DFT results

Formula  Space group  Case  Functional  Result
La0.75Sc0.25VO4  I41/amd, no. 141  random alloy  DFT-HSE06  theoretical band gap with spin-orbit coupling 4.37 eV; theoretical gap bowing 0.68 eV
hafnium tribromide  P63/mcm, no. 193  -  r²SCAN+rVV10  theoretical band gap with spin-orbit coupling 0.00 eV